First-principles data

| Compound | Symmetry | Functional | Result |
|---|---|---|---|
| Sc3RhPt2 | Cmmm, orthorhombic | DFT (r2SCAN) | plasma energy 6.20 eV; Fermi-surface rms average of v_F 6.78 ×10⁵ m/s; ρλ 9.02 ×10⁻¹⁶ Ω m²; minimum unscreened plasma frequency 6.09 eV; ħω_p (max) 6.30 eV; ρ × λ (best axis) 8.86 ×10⁻¹⁶ Ω m² |
| La7NiRh4 | Cm, monoclinic | DFT (r2SCAN) | plasma energy 2.48 eV; Fermi-surface rms average of v_F 3.15 ×10⁵ m/s; ρλ 27.2 ×10⁻¹⁶ Ω m²; minimum unscreened plasma frequency 2.32 eV; ħω_p (max) 2.70 eV; ρ × λ (best axis) 23.2 ×10⁻¹⁶ Ω m² |
| Pd2BiAs | R-3m, rhombohedral | DFT (r2SCAN) | plasma energy 5.62 eV; Fermi-surface rms average of v_F 7.53 ×10⁵ m/s; ρλ 12.8 ×10⁻¹⁶ Ω m²; minimum unscreened plasma frequency 5.24 eV; ħω_p (max) 5.80 eV; ρ × λ (best axis) 12.4 ×10⁻¹⁶ Ω m² |
| KYbSe2 | R-3m, rhombohedral | r²SCAN+rVV10 | plasma energy 1.33 eV; Fermi-surface rms average of v_F 1.42 ×10⁵ m/s; ρλ 59.5 ×10⁻¹⁶ Ω m²; minimum unscreened plasma frequency 0.30 eV; ħω_p (max) 1.62 eV; ρ × λ (best axis) 40.7 ×10⁻¹⁶ Ω m² |
| Ni2PtZn | P4/mmm | DFT (r2SCAN) | plasma energy 5.88 eV; Fermi-surface rms average of v_F 5.07 ×10⁵ m/s; ρλ 8.78 ×10⁻¹⁶ Ω m²; minimum unscreened plasma frequency 5.45 eV; ħω_p (max) 6.08 eV; ρ × λ (best axis) 8.42 ×10⁻¹⁶ Ω m² |
| EuC6 | P63/mmc, hexagonal | DFT (r2SCAN) | plasma energy 4.83 eV; Fermi-surface rms average of v_F 6.44 ×10⁵ m/s; ρλ 14.3 ×10⁻¹⁶ Ω m²; minimum unscreened plasma frequency 1.47 eV; ħω_p (max) 5.82 eV; ρ × λ (best axis) 9.96 ×10⁻¹⁶ Ω m² |
| CaCo9Si4 | I4/mcm, tetragonal | DFT (r2SCAN) | plasma energy 2.44 eV; Fermi-surface rms average of v_F 2.79 ×10⁵ m/s; ρλ 27.2 ×10⁻¹⁶ Ω m²; minimum unscreened plasma frequency 2.24 eV; ħω_p (max) 2.79 eV; ρ × λ (best axis) 22.7 ×10⁻¹⁶ Ω m² |
| Tl3Se2S | Immm, orthorhombic | r²SCAN+rVV10 | plasma energy 5.19 eV; Fermi-surface rms average of v_F 8.34 ×10⁵ m/s; ρλ 16.1 ×10⁻¹⁶ Ω m²; minimum unscreened plasma frequency 3.83 eV; ħω_p (max) 5.79 eV; ρ × λ (best axis) 13.1 ×10⁻¹⁶ Ω m² |
| SrPt2GaSi | P4/nmm, tetragonal | DFT (r2SCAN) | plasma energy 4.71 eV; Fermi-surface rms average of v_F 5.41 ×10⁵ m/s; ρλ 12.7 ×10⁻¹⁶ Ω m²; minimum unscreened plasma frequency 3.38 eV; ħω_p (max) 5.25 eV; ρ × λ (best axis) 10.2 ×10⁻¹⁶ Ω m² |
| CaLa3 | P4/mmm | DFT (r2SCAN) | plasma energy 2.60 eV; Fermi-surface rms average of v_F 2.97 ×10⁵ m/s; ρλ 23.6 ×10⁻¹⁶ Ω m²; minimum unscreened plasma frequency 2.18 eV; ħω_p (max) 2.79 eV; ρ × λ (best axis) 20.7 ×10⁻¹⁶ Ω m² |
| Sr2IrAu3Sn4 | P-4m2, tetragonal | DFT (r2SCAN) | plasma energy 4.78 eV; Fermi-surface rms average of v_F 6.71 ×10⁵ m/s; ρλ 15.4 ×10⁻¹⁶ Ω m²; minimum unscreened plasma frequency 2.92 eV; ħω_p (max) 5.47 eV; ρ × λ (best axis) 11.5 ×10⁻¹⁶ Ω m² |
| SrCoO3 | Cmc21, orthorhombic | r²SCAN+U | plasma energy 1.58 eV; Fermi-surface rms average of v_F 3.43 ×10⁵ m/s; ρλ 78.2 ×10⁻¹⁶ Ω m²; minimum unscreened plasma frequency 1.08 eV; ħω_p (max) 1.88 eV; ρ × λ (best axis) 59.1 ×10⁻¹⁶ Ω m² |
| BaIrZn2Ga | P4/mmm, tetragonal | DFT (r2SCAN) | plasma energy 3.04 eV; Fermi-surface rms average of v_F 5.51 ×10⁵ m/s; ρλ 33.4 ×10⁻¹⁶ Ω m²; minimum unscreened plasma frequency 2.97 eV; ħω_p (max) 3.18 eV; ρ × λ (best axis) 30.8 ×10⁻¹⁶ Ω m² |
| V2Ni3Pd2 | C2/m, monoclinic | DFT (r2SCAN) | plasma energy 2.40 eV; Fermi-surface rms average of v_F 2.05 ×10⁵ m/s; ρλ 19.6 ×10⁻¹⁶ Ω m²; minimum unscreened plasma frequency 1.98 eV; ħω_p (max) 2.64 eV; ρ × λ (best axis) 16.2 ×10⁻¹⁶ Ω m² |
| CaZr4Zn5 | P4/mmm, tetragonal | DFT (r2SCAN) | plasma energy 2.24 eV; Fermi-surface rms average of v_F 3.94 ×10⁵ m/s; ρλ 40.1 ×10⁻¹⁶ Ω m²; minimum unscreened plasma frequency 1.04 eV; ħω_p (max) 2.64 eV; ρ × λ (best axis) 29.1 ×10⁻¹⁶ Ω m² |
| Nb2PTe2 | R-3m | r²SCAN+rVV10 | plasma energy 3.48 eV; Fermi-surface rms average of v_F 5.07 ×10⁵ m/s; ρλ 21.9 ×10⁻¹⁶ Ω m²; minimum unscreened plasma frequency 1.26 eV; ħω_p (max) 4.17 eV; ρ × λ (best axis) 15.3 ×10⁻¹⁶ Ω m² |
| Zn3Al5 | P4/mmm, tetragonal | DFT (r2SCAN) | plasma energy 10.11 eV; Fermi-surface rms average of v_F 13.6 ×10⁵ m/s; ρλ 6.97 ×10⁻¹⁶ Ω m²; minimum unscreened plasma frequency 8.87 eV; ħω_p (max) 10.68 eV; ρ × λ (best axis) 6.41 ×10⁻¹⁶ Ω m² |
| Ta5Nb2W | Pbam, orthorhombic | DFT (r2SCAN) | plasma energy 3.70 eV; Fermi-surface rms average of v_F 3.10 ×10⁵ m/s; ρλ 12.5 ×10⁻¹⁶ Ω m²; minimum unscreened plasma frequency 3.53 eV; ħω_p (max) 3.85 eV; ρ × λ (best axis) 11.4 ×10⁻¹⁶ Ω m² |
| TaNb2Rh5 | Pbam, orthorhombic | DFT (r2SCAN) | plasma energy 3.33 eV; Fermi-surface rms average of v_F 2.86 ×10⁵ m/s; ρλ 13.9 ×10⁻¹⁶ Ω m²; minimum unscreened plasma frequency 2.86 eV; ħω_p (max) 3.83 eV; ρ × λ (best axis) 10.7 ×10⁻¹⁶ Ω m² |
| Ti5Zn | P-62m, hexagonal | DFT (r2SCAN) | plasma energy 1.46 eV; Fermi-surface rms average of v_F 1.79 ×10⁵ m/s; ρλ 44.1 ×10⁻¹⁶ Ω m²; minimum unscreened plasma frequency 1.23 eV; ħω_p (max) 1.85 eV; ρ × λ (best axis) 29.4 ×10⁻¹⁶ Ω m² |
| La2Cd3Sn3 | Pmmm | DFT (r2SCAN) | plasma energy 4.71 eV; Fermi-surface rms average of v_F 6.85 ×10⁵ m/s; ρλ 16.4 ×10⁻¹⁶ Ω m²; minimum unscreened plasma frequency 4.64 eV; ħω_p (max) 4.84 eV; ρ × λ (best axis) 16.3 ×10⁻¹⁶ Ω m² |
| Y2Co3Ge | P63/mmc | DFT (r2SCAN) | plasma energy 2.42 eV; Fermi-surface rms average of v_F 2.81 ×10⁵ m/s; ρλ 26.0 ×10⁻¹⁶ Ω m²; minimum unscreened plasma frequency 2.08 eV; ħω_p (max) 2.97 eV; ρ × λ (best axis) 19.1 ×10⁻¹⁶ Ω m² |
| CaAu4In5 | C2/m, monoclinic | DFT (r2SCAN) | plasma energy 5.31 eV; Fermi-surface rms average of v_F 8.42 ×10⁵ m/s; ρλ 16.0 ×10⁻¹⁶ Ω m²; minimum unscreened plasma frequency 4.84 eV; ħω_p (max) 5.67 eV; ρ × λ (best axis) 14.7 ×10⁻¹⁶ Ω m² |
| Sr3Au3Zn2 | Cmcm, orthorhombic | DFT (r2SCAN) | plasma energy 3.23 eV; Fermi-surface rms average of v_F 4.17 ×10⁵ m/s; ρλ 21.9 ×10⁻¹⁶ Ω m²; minimum unscreened plasma frequency 2.49 eV; ħω_p (max) 3.74 eV; ρ × λ (best axis) 16.9 ×10⁻¹⁶ Ω m² |
| UCdBi2 | P4/mmm, tetragonal | r²SCAN+rVV10 | plasma energy 4.10 eV; Fermi-surface rms average of v_F 4.76 ×10⁵ m/s; minimum unscreened plasma frequency 3.58 eV; ħω_p (max) 4.34 eV |
| ordered La2Mg0.5Zn0.5 | P4/mmm, tetragonal | DFT (r2SCAN) | plasma energy 3.19 eV; Fermi-surface rms average of v_F 4.42 ×10⁵ m/s; ρλ 22.9 ×10⁻¹⁶ Ω m²; minimum unscreened plasma frequency 2.74 eV; ħω_p (max) 3.40 eV; ρ × λ (best axis) 19.9 ×10⁻¹⁶ Ω m² |
| SrPd4As3 | P4/mmm, tetragonal | DFT (r2SCAN) | plasma energy 4.66 eV; Fermi-surface rms average of v_F 5.73 ×10⁵ m/s; ρλ 13.3 ×10⁻¹⁶ Ω m²; minimum unscreened plasma frequency 4.29 eV; ħω_p (max) 4.83 eV; ρ × λ (best axis) 12.5 ×10⁻¹⁶ Ω m² |
| Y3Rh6Si5 | Pmmn, orthorhombic | DFT (r2SCAN) | plasma energy 2.80 eV; Fermi-surface rms average of v_F 3.73 ×10⁵ m/s; ρλ 24.9 ×10⁻¹⁶ Ω m²; minimum unscreened plasma frequency 2.21 eV; ħω_p (max) 3.63 eV; ρ × λ (best axis) 15.7 ×10⁻¹⁶ Ω m² |
| Y3Ag3Ga8 | Immm | DFT (r2SCAN) | plasma energy 2.99 eV; Fermi-surface rms average of v_F 5.67 ×10⁵ m/s; ρλ 33.5 ×10⁻¹⁶ Ω m²; minimum unscreened plasma frequency 2.29 eV; ħω_p (max) 3.36 eV; ρ × λ (best axis) 28.3 ×10⁻¹⁶ Ω m² |
| VW2Mo3 | Cmmm | DFT (r2SCAN) | plasma energy 6.89 eV; Fermi-surface rms average of v_F 7.92 ×10⁵ m/s; ρλ 8.78 ×10⁻¹⁶ Ω m²; minimum unscreened plasma frequency 6.74 eV; ħω_p (max) 7.17 eV; ρ × λ (best axis) 8.36 ×10⁻¹⁶ Ω m² |
| CrSnTe3 | P21/m | r²SCAN+rVV10 | plasma energy 2.18 eV; Fermi-surface rms average of v_F 3.86 ×10⁵ m/s; ρλ 43.5 ×10⁻¹⁶ Ω m²; minimum unscreened plasma frequency 1.67 eV; ħω_p (max) 2.46 eV; ρ × λ (best axis) 33.5 ×10⁻¹⁶ Ω m² |
| Nb3VSe6 | P6322, hexagonal | DFT (r2SCAN) | plasma energy 0.66 eV; Fermi-surface rms average of v_F 2.42 ×10⁵ m/s; ρλ 328 ×10⁻¹⁶ Ω m²; minimum unscreened plasma frequency 0.60 eV; ħω_p (max) 0.76 eV; ρ × λ (best axis) 220 ×10⁻¹⁶ Ω m² |